Compound; Space group; Theory; Cell volume V [Å³]; Number of formula units Z
La3AlO; Pm-3m; PBEsol+D3(BJ); 118.4; 1